First-principles data

Pb6SSe3Te2 in C2/m by DFT-r2SCAN => ⟨d_NN⟩ (Pb site, 6-fold coordination) 3.136 Å